First-principles data

Q: What does r²SCAN give for WInO4 (P21/c)?
A: The minimum first-shell distance around O is 1.921 Å and the longest O bond length in the first coordination shell is 2.160 Å.